DFT results

rhombohedral Mg<sub>2</sub>ScN in R-3m by PBEsol -> cell volume V (hexagonal axes, Z = 3) 207.6 Å³